First-principles data

ordered In₁.₅Ga₀.₅O₃ (space group R-3), O self-interstitial by r2SCAN with HSE06 band edges → (0/+) level relative to the valence band maximum 1.07 eV, (0/+) level's depth below the conduction band minimum 1.92 eV, (2-/0) level relative to the valence band maximum 2.89 eV, (2-/0) level's depth below the conduction band minimum 0.11 eV
ordered Mg₀.₂₅Hg₀.₂₅Cd₀.₅Se (space group I-42m), Mg vacancy by r2SCAN+rVV10 with HSE06 band edges (remark: further charges may be stable) → (0/2+) level relative to the valence band maximum 0.44 eV, (0/2+) level's depth below the conduction band minimum 1.17 eV, (2-/0) level relative to the valence band maximum 0.84 eV, (2-/0) level's depth below the conduction band minimum 0.77 eV
Zn₄P₆N₁₂S (space group I-43m), S antisite on the Zn site by DD-RSH-CAM → (2+/3+) level relative to the valence band maximum 0.78 eV, (2+/3+) level's depth below the conduction band minimum 6.07 eV, (+/2+) level relative to the valence band maximum 1.57 eV, (+/2+) level's depth below the conduction band minimum 5.28 eV, (0/+) level relative to the valence band maximum 2.14 eV, (0/+) level's depth below the conduction band minimum 4.71 eV
CsAu₂F₇ (space group C2/c), S substituting for F, at (0, 0.68, 0.25) on a 4e lattice site by r2SCAN with HSE06 band edges → (0/+) level relative to the valence band maximum 1.86 eV, (0/+) level's depth below the conduction band minimum 2.15 eV, (-/0) level relative to the valence band maximum 3.22 eV, (-/0) level's depth below the conduction band minimum 0.79 eV
Pa₃Rh₃Sb₄ (space group I-43d), O substituting for Sb by HSE06 → (2-/-) level relative to the valence band maximum 0.43 eV, (2-/-) level's depth below the conduction band minimum 0.48 eV, (3-/2-) level relative to the valence band maximum 0.73 eV, (3-/2-) level's depth below the conduction band minimum 0.18 eV
ordered Ga₀.₂₅Al₀.₇₅N (space group P-43m), N antisite on the Ga site by DD-RSH-CAM → (2-/-) level relative to the valence band maximum 5.01 eV, (2-/-) level's depth below the conduction band minimum 0.48 eV
RbSn2(PO4)3 (space group R-3), Ni on Sn's site, site 6c at 0 0 0.15 by DD-RSH-CAM → (2-/-) level relative to the valence band maximum 3.93 eV, (2-/-) level's depth below the conduction band minimum 4.39 eV, (4-/2-) level relative to the valence band maximum 7.88 eV, (4-/2-) level's depth below the conduction band minimum 0.43 eV
Tb₃ONSe₂ (space group C2/m), S substituting for N by r2SCAN with HSE06 band edges (remark: further charges may be stable; 4f levels left out) → (0/+) level relative to the valence band maximum 2.88 eV, (0/+) level's depth below the conduction band minimum 0.06 eV
alpha-quartz SiO₂ (space group P3₂21), defect pair of As substituting for Si and Zr substituting for Si by r2SCAN (remark: the host may rearrange around As_Si–Zr_Si(-1)) → (-/+) level relative to the valence band maximum 3.08 eV
ordered AgGa₀.₅Al₀.₅S₂ (space group I-4), S vacancy by DD-RSH-CAM → (0/2+) level relative to the valence band maximum 1.37 eV, (0/2+) level's depth below the conduction band minimum 1.96 eV, (-/0) level relative to the valence band maximum 2.67 eV, (-/0) level's depth below the conduction band minimum 0.66 eV, (2-/-) level relative to the valence band maximum 3.23 eV, (2-/-) level's depth below the conduction band minimum 0.10 eV
Ca₂Ge₇O₁₆ (space group P-4b2), La substituting for Ca by HSE06 → (0/+) level relative to the valence band maximum 5.04 eV, (0/+) level's depth below the conduction band minimum 0.06 eV, (-/0) level relative to the valence band maximum 5.07 eV, (-/0) level's depth below the conduction band minimum 0.03 eV
cubic Y₂O₃ (space group Ia-3), defect pair of Al substituting for Y and the O self-interstitial by PBE0 → (0/2+) level relative to the valence band maximum 1.41 eV, (2-/0) level relative to the valence band maximum 2.75 eV
Ru₂HfSi (space group Fm-3m), P substituting for Si by HSE06 → (0/+) level relative to the valence band maximum 0.84 eV, (0/+) level's depth below the conduction band minimum 0.00 eV
zinc-blende InP, defect pair of a P antisite on the In site and an In vacancy by r2SCAN (remark: P_In–v_In can rearrange into a lower defect) → (-/0) level relative to the valence band maximum 0.32 eV
C₂₈H₁₆Cu₂FeN₁₂ (space group P-1), S substituting for N, Wyckoff position 2i (0.2, 0.79, 0.02) by r2SCAN+rVV10 with HSE06 band edges → (0/+) level relative to the valence band maximum 0.96 eV, (0/+) level's depth below the conduction band minimum 1.76 eV, (-/0) level relative to the valence band maximum 2.54 eV, (-/0) level's depth below the conduction band minimum 0.18 eV
ZnWO3F2 (space group Cmcm), Tm on Zn's site by r2SCAN with HSE06 band edges (remark: further charges may be stable; 4f levels left out) → (0/+) level relative to the valence band maximum 4.39 eV, (0/+) level's depth below the conduction band minimum 0.65 eV
Cu₂CdSiSe₂S₂ (space group C2), Al substituting for Si by HSE06 → (-/0) level relative to the valence band maximum 0.10 eV, (-/0) level's depth below the conduction band minimum 1.77 eV
La₃MgAlS₇ (space group P6₃), N substituting for S, on the 2b lattice site, (x, y, z) = (1/3, 2/3, 0.78) by r2SCAN with HSE06 band edges (remark: further charges may be stable) → (-/0) level relative to the valence band maximum 0.41 eV, (-/0) level's depth below the conduction band minimum 2.96 eV
stibnite (Sb₂S₃), P substituting for S, Wyckoff position 4c at (0.38, 0.25, 0.56) by HSE06 → (+/3+) level relative to the valence band maximum 0.80 eV, (-/+) level relative to the valence band maximum 0.93 eV, (-/+) level's depth below the conduction band minimum 0.91 eV
monoclinic SiAs, Se substituting for As, Wyckoff position 4i (0.04, 0, 0.32) by r2SCAN+rVV10 with HSE06 band edges → (-/+) level relative to the valence band maximum 1.09 eV, (-/+) level's depth below the conduction band minimum 0.43 eV
KHfS2F (space group P21/m), F on S's site, site 2e at 0.66 0.25 0.37 by HSE06 → (0/+) level relative to the valence band maximum 2.67 eV, (0/+) level's depth below the conduction band minimum 0.08 eV
chalcopyrite CdGeAs₂, Cd vacancy by r2SCAN+rVV10 with HSE06 band edges → (-/0) level relative to the valence band maximum 0.01 eV, (-/0) level's depth below the conduction band minimum 0.51 eV, (2-/-) level relative to the valence band maximum 0.05 eV, (2-/-) level's depth below the conduction band minimum 0.47 eV
ordered PbZr₀.₅Ti₀.₅O₃ (space group R3m), Bi substituting for Pb, on the 3a site, fractional coordinates 0, 0, 0.5 by HSE06 → (0/+) level relative to the valence band maximum 3.20 eV, (0/+) level's depth below the conduction band minimum 0.70 eV
zincite (ZnO), As substituting for O by HSE06 (remark: further charges may be stable) → (+/3+) level relative to the valence band maximum 1.11 eV, (+/3+) level's depth below the conduction band minimum 1.42 eV, (0/+) level relative to the valence band maximum 1.30 eV, (0/+) level's depth below the conduction band minimum 1.22 eV, (-/0) level relative to the valence band maximum 1.91 eV, (-/0) level's depth below the conduction band minimum 0.61 eV [experiment: ZnO (P63mc): defect level above the valence band = 115 meV (for As, As-related acceptor, shallower of two, photoluminescence), defect level above the valence band = 180 meV (for As, acceptor, from temperature dependence of photoluminescence)]
Cu₂HfSe₃ (space group C2/m), Hf antisite on the Cu site, Wyckoff position 4i (0.04, 0, 0.16) by r2SCAN with HSE06 band edges (remark: further charges may be stable) → (2+/3+) level relative to the valence band maximum 0.50 eV, (2+/3+) level's depth below the conduction band minimum 0.77 eV
Sr₃Te₂S (space group I4/mmm), S self-interstitial by r2SCAN+rVV10 with HSE06 band edges (remark: further charges may be stable) → (2-/0) level relative to the valence band maximum 2.06 eV, (2-/0) level's depth below the conduction band minimum 0.44 eV
chalcopyrite CdSnP2 (space group I-42d), Sm on Cd's site by HSE06 (remark: further charges may be stable; 4f levels left out) → (0/+) level relative to the valence band maximum 1.20 eV, (0/+) level's depth below the conduction band minimum 0.00 eV
CuPN₂ (space group I-42d), Li substituting for Cu by r2SCAN with HSE06 band edges → (0/+) level relative to the valence band maximum 0.09 eV, (0/+) level's depth below the conduction band minimum 3.20 eV
ordered Hg₀.₅Cd₀.₅Te (space group P3m1), Li substituting for Hg by r2SCAN+rVV10 with HSE06 band edges → (-/0) level relative to the valence band maximum 0.04 eV, (-/0) level's depth below the conduction band minimum 0.57 eV
ordered BeSiAs₁.₅P₀.₅ (space group C2), O substituting for P by HSE06 → (0/+) level relative to the valence band maximum 0.57 eV, (0/+) level's depth below the conduction band minimum 1.03 eV, (-/0) level relative to the valence band maximum 1.10 eV, (-/0) level's depth below the conduction band minimum 0.50 eV
La₂Si₂O₇ (space group P1), N substituting for O, on the 1a site, fractional coordinates 0.56, 0.63, 0.11 by HSE06 → (2+/3+) level relative to the valence band maximum 0.18 eV, (2+/3+) level's depth below the conduction band minimum 5.98 eV, (-/0) level relative to the valence band maximum 2.04 eV, (-/0) level's depth below the conduction band minimum 4.12 eV
Cu₂CdSnTe₂S₂ (space group Fmm2), Cd vacancy by r2SCAN+rVV10 with HSE06 band edges → (-/0) level relative to the valence band maximum 0.03 eV, (-/0) level's depth below the conduction band minimum 0.53 eV, (2-/-) level relative to the valence band maximum 0.12 eV, (2-/-) level's depth below the conduction band minimum 0.44 eV